DFT results

- Hg2Ni3WO8 in P4_332: r2SCAN+U volume of the unit cell (56 atoms) 687.1 Å³
- HfPt2S3Se3 in Cm: HSE06+D3 volume of the conventional unit cell (Z = 2) 388.4 Å³, volume per atom 21.58 Å³
- TiSi3O8 in C2/m: vdW-DF2 unit cell volume (24 atoms) 218.5 Å³
- WRu2Ni in I4/mmm: AM05 cell volume 104.7 Å³, number of atoms in the cell 8
- K2AgSbCl6 in Fm-3m: PBEsol unit cell volume 1152 Å³, number of formula units Z 4, volume per atom 28.80 Å³
- Bi2Sb2SeTe5 in Pm: PET-OMat-S+D3(BJ) (machine-learned potential) volume of the unit cell 318.3 Å³, number of formula units Z 1
- C2H6Cl5TaSe in Cmc2_1: rVV10 cell volume (Z = 4) 1019 Å³
- C-type dysprosium oxide: r2SCANh unit-cell volume 1185 Å³, number of atoms in the cell 80
- MoClI3 in P6_3mc: rev-vdW-DF2 unit cell volume 402.3 Å³, number of atoms in the cell 10, volume per atom 40.23 Å³
- AgC4N3 in Ima2: SevenNet-l3i5+D3(BJ) (machine-learned potential) unit-cell volume (Z = 4) 493.8 Å³
- alpha-tin monoxide in P4/nmm: r²SCAN cell volume (4 atoms) 71.60 Å³, volume per atom 17.90 Å³
- Mn3Pb in P4mm: LDA volume of the conventional unit cell (Z = 1) 55.42 Å³